{"compound": "Mg-Ru-Ga compound Mg3RuGa2", "space_group": "#71", "method": "DFT-r2SCAN", "C11 [GPa]": 127, "C12 [GPa]": 48.3, "C13 [GPa]": 76.9, "C22 [GPa]": 148, "C23 [GPa]": 24.5, "C33 [GPa]": 126}
{"compound": "Fe-Ni-Pd compound Fe2Ni3Pd3", "space_group": "#47", "method": "DFT-r2SCAN", "C11 [GPa]": 265, "C12 [GPa]": 160, "C13 [GPa]": 159, "C22 [GPa]": 272, "C23 [GPa]": 155, "C33 [GPa]": 264}